Simulation summary

At the DFT-HSE06 level, D022 niobium trialuminide (space group No. 139) (-2.4% (110) biaxial strain, out-of-plane dimension fixed) shows a lowest zone-center optical phonon frequency (negative if imaginary) of 191.8 cm-1.
According to r²SCAN + spin-orbit coupling, CsLuP2Se7 (space group No. 5) has a SOC-induced valence-band spin splitting of 11 meV, a valence-band spin-splitting constant of 0.21 eV Å, a spin-orbit-induced spin splitting in the conduction band of 15 meV and a conduction band spin splitting parameter αc of 0.34 eV Å.
According to DFT-r2SCAN, SmDy2ErN4 (space group No. 10) has a shortest Dy–N bond length of 2.43 Å, a shortest Er–N bond length of 2.45 Å and a shortest Sm–N bond length of 2.48 Å.
According to DFT-r2SCAN, GaAl2PAs2 (space group No. 156) (at a pressure of 4 GPa) has a volume change of -4.424 %.
At the DFT-r2SCAN level, RbK2TlF6 (space group No. 14) shows an energy above hull (E_hull) of 16 meV/atom, a cohesive energy of the solid of 3.63 eV atom⁻¹, a ρ_calc of 4.15 g/cm³ and an E_form (SOC) of -2.634 eV atom⁻¹.
At the r²SCAN+rVV10 level, PtC4N2H16Cl6 (space group No. 71) (remark: has imaginary modes; without LO-TO splitting) shows a highest phonon wavenumber at q = 0 (without LO–TO splitting) of 3369 cm-1.
At the r²SCAN + spin-orbit coupling level, holes in Cd2Si2As3P (space group C2) shows a (PF/τ)_max (300 K, abs(S) ≥ 100 μV/K) of 8.1 ×10¹⁰ W/(m K² s).
At the r²SCAN+rVV10 with HSE06 band edges level, N on S's site in InGeS3 (space group P-31m) shows a (+1/0) CTL above the VBM of 0.67 eV, a (+1/0) CTL below the CBM of 1.24 eV, a (0/−1) CTL above the VBM of 0.96 eV and a (0/−1) CTL below the CBM of 0.95 eV.
According to GLLB-SC, ZnMoN2 (space group No. 194) has a theoretical bandgap energy of 0.51 eV.
According to r²SCAN with the coupling to phonons, Tc2Si (space group No. 139) has a r2SCAN electronic specific heat coefficient γ, including any spin-orbit correction of 4.61 mJ/(mol K²).
According to DFT-r2SCAN, Mg16ZrAl12 (space group R3m) has a 4d-projected local density of states at the Fermi level per eV per zirconium atom of 1.25 and a 3p-projected local density of states at the Fermi level per eV per aluminum atom of 0.30.
According to DFT-HSE06, La3SnO (space group Pm-3m) has a cell volume per atom of 25.7 Å3/atom.
At the DFT-r2SCAN level, silver chromium diselenide (space group No. 160) shows a ΔHf of -0.54 eV atom⁻¹.
At the r²SCAN+rVV10 level, C4N5S3 (space group No. 2) shows a compression modulus of 16 GPa.
According to DFT-r2SCAN, La4YAg5 (space group No. 123) has a shear modulus G of 19.4 GPa, an elastic modulus of 52.2 GPa, a Poisson's ratio of 0.35, a ρ_calc of 7.29 g/cm³, a bulk modulus of 57.4 GPa and a Ranganathan–Ostoja-Starzewski anisotropy index of 0.35.
At the DFT-r2SCAN level, MgAg4Ga2 (space group No. 70) shows a theoretical bandgap energy of 0.00 eV.
According to DFT-r2SCAN, WAl6 (space group No. 63) has a cell volume per atom of 16.7 Å3/atom.
According to DFT-r2SCAN, CaAl4Si2O10(OH)2 (space group No. 9) has a second-order elastic constant C44 of 49.0 GPa, a second-order elastic constant C55 of 53.8 GPa, a second-order elastic constant C66 of 77.0 GPa, a second-order elastic constant C15 of -3.5 GPa, a second-order elastic constant C25 of 0.4 GPa and a second-order elastic constant C35 of 4.0 GPa.
According to DFT-r2SCAN, CaNiIrGe2 (space group I-4m2) has a magnitude of the Ni spin magnetic moment with spin-orbit coupling of 0.29 μB and a net μ_spin (SOC) of 0.35 μB per formula unit.
At the r²SCAN+rVV10 shifted to the HSE06 gap level, KAs2 (space group No. 12) shows a static index of refraction (electronic only) of 2.82, an ε_inf of 7.93, a RI at 589 nm of 3.42, a static electronic birefringence of 0.651, a birefringence value (Δn) at λ = 589 nm of 0.959 and a direct absorption edge (α = 1 μm⁻¹) of 1.66 eV.
According to DFT-HSE06, K2NaCeF8 (space group No. 119) has a theoretical Eg^dir of 0.24 eV.
According to DFT-r2SCAN, Hf2CoPt5 (space group No. 38) has a cell volume per atom of 15.7 Å3/atom.
At the PET-OMat-S (machine-learned potential) level, TiWInC (space group No. 186) shows a compression modulus of 154 GPa.
At the DFT-HSE06 level, Cs6Fe2O5 (space group C2/m) shows a theoretical Eg^dir of 3.03 eV.